## BaHfSe2 (space group P63/mmc)
r2SCAN+rVV10 results
remark: the magnetic order is undecided
magnetic moment: 0.4 μB per formula unit